First-principles data

With r²SCAN shifted to the HSE06 gap, we obtain for NaBa2CuH6 (space group Fm-3m) a refractive index at long wavelengths of 2.41, an electronic permittivity of 5.81, a refractive index at 589 nm of 2.77, an onset of direct absorption at 1 per μm of 1.80 eV, a calculated onset above band gap of 0.11 eV and an onset of direct absorption at 10 per μm of 2.64 eV.
Calculations on MgBaTe2O7 (space group Ama2, orthorhombic) with r²SCAN shifted to the HSE06 gap yield a refractive index at long wavelengths of 1.92, an electronic permittivity of 3.70, a refractive index at 589 nm of 1.97, a birefringence at long wavelengths of 0.095, a birefringence at 589 nm of 0.109 and a Abbe number of 31.
With r²SCAN+U shifted to the HSE06 gap, we obtain for NiFrO2 (space group C2/m, monoclinic) a refractive index at long wavelengths of 1.92, an electronic permittivity of 3.67, a refractive index at 589 nm of 2.03, a birefringence at long wavelengths of 0.505, a birefringence at 589 nm of 0.689 and a Abbe number of 8.3.
With r²SCAN shifted to the HSE06 gap, we obtain for barium tin tetrafluoride (space group Amm2, orthorhombic) a refractive index at long wavelengths of 1.65, an electronic permittivity of 2.72, a refractive index at 589 nm of 1.68, a birefringence at long wavelengths of 0.028, a birefringence at 589 nm of 0.030 and a Abbe number of 32.
With r²SCAN+rVV10 shifted to the HSE06 gap, we obtain for Hg3Te2I2 (space group C2/c, monoclinic) a refractive index at long wavelengths of 2.76, an electronic permittivity of 7.60, a refractive index at 589 nm of 3.18, a birefringence at long wavelengths of 0.066, a birefringence at 589 nm of 0.176 and an onset of direct absorption at 1 per μm of 2.28 eV.
With r²SCAN+rVV10 shifted to the HSE06 gap, we obtain for C5H8N6O (space group P-1) a refractive index at long wavelengths of 1.81, an electronic permittivity of 3.26, a refractive index at 589 nm of 1.86, a birefringence at long wavelengths of 0.462, a birefringence at 589 nm of 0.528 and a Abbe number of 20.
With r²SCAN shifted to the HSE06 gap, we obtain for CuAgF4 (space group P21/c, monoclinic) a refractive index at long wavelengths of 2.22, an electronic permittivity of 4.95, a refractive index at 589 nm of 3.07, a birefringence at long wavelengths of 0.627, a birefringence at 589 nm of 1.617 and an onset of direct absorption at 1 per μm of 2.27 eV.
With r²SCAN shifted to the HSE06 gap, we obtain for SrPdPtO6 (space group P312) a refractive index at long wavelengths of 3.28, an electronic permittivity of 10.7, a birefringence at long wavelengths of 0.890, a birefringence at 589 nm of 1.526 and an onset of direct absorption at 1 per μm of 1.09 eV.
With r²SCAN+rVV10 shifted to the HSE06 gap, we obtain for Y2GeCl8 (space group C2/m, monoclinic) a refractive index at long wavelengths of 1.99, an electronic permittivity of 3.95, a refractive index at 589 nm of 2.04, a birefringence at long wavelengths of 0.124, a birefringence at 589 nm of 0.142 and a Abbe number of 24.
Calculations on YLaTl2Se4 (space group P2/m, monoclinic) with r²SCAN+rVV10 shifted to the HSE06 gap yield a refractive index at long wavelengths of 2.70, an electronic permittivity of 7.28, a refractive index at 589 nm of 2.95, a birefringence at long wavelengths of 0.059, a birefringence at 589 nm of 0.080 and an onset of direct absorption at 1 per μm of 2.77 eV.
Calculations on BiB2O4F (space group P32, trigonal) with r²SCAN shifted to the HSE06 gap yield a refractive index at long wavelengths of 1.88, an electronic permittivity of 3.54, a refractive index at 589 nm of 1.91, a birefringence at long wavelengths of 0.034, a birefringence at 589 nm of 0.036 and a Abbe number of 42.
Calculations on silver(I) nitrite (space group Imm2, orthorhombic) with r²SCAN+rVV10 shifted to the HSE06 gap yield a refractive index at long wavelengths of 2.00, an electronic permittivity of 4.00, a refractive index at 589 nm of 2.09, a birefringence at long wavelengths of 0.524, a birefringence at 589 nm of 0.629 and a Abbe number of 13.